{"compound": "pyrophanite (MnTiO3)", "space_group": "R-3", "method": "r2SCAN+U shifted to the HSE06 gap", "lowest photon energy with direct absorption coefficient α_dir ≥ 1 μm⁻¹ [eV]": 3.64, "calculated offset of the absorption onset above the band gap [eV]": 0.06, "lowest photon energy with direct absorption coefficient α_dir ≥ 10 μm⁻¹ [eV]": 3.67, "589 nm absorption coefficient due to k-conserving transitions [per μm]": 0.00, "photovoltaic efficiency limit of a 0.5 μm film from direct optical transitions [%]": 0.7}